Calculated properties

r²SCAN+rVV10 gives MgSr$_{2}$P$_{2}$ (Cmc2$_{1}$) a vibrational free energy (50 K) of 34 meV/atom, a vibrational free energy (100 K) of 31 meV/atom, a vibrational free energy (200 K) of 13 meV/atom, a vibrational free energy (298 K) of -15 meV/atom, a vibrational free energy (600 K) of -142 meV/atom and a vibrational free energy (1000 K) of -371 meV/atom.
r²SCAN gives ZrInCuS$_{3}$ (P2$_{1}$/m) a vibrational free energy (50 K) of 31 meV/atom, a vibrational free energy (100 K) of 26 meV/atom, a vibrational free energy (200 K) of 4 meV/atom, a vibrational free energy (298 K) of -29 meV/atom, a vibrational free energy (600 K) of -170 meV/atom and a vibrational free energy (1000 K) of -417 meV/atom.
r²SCAN+U gives NaCo(SO4)F·2H2O (P21/m) a vibrational free energy (50 K) of 146 meV/atom, a vibrational free energy (100 K) of 145 meV/atom, a vibrational free energy (200 K) of 136 meV/atom, a vibrational free energy (298 K) of 122 meV/atom, a vibrational free energy (600 K) of 51 meV/atom and a vibrational free energy (1000 K) of -90 meV/atom.
r²SCAN+rVV10 gives V$_{2}$CoS$_{6}$ (C2/m) a vibrational free energy (50 K) of 49 meV/atom, a vibrational free energy (100 K) of 47 meV/atom, a vibrational free energy (200 K) of 36 meV/atom, a vibrational free energy (298 K) of 16 meV/atom, a vibrational free energy (600 K) of -84 meV/atom and a vibrational free energy (1000 K) of -276 meV/atom.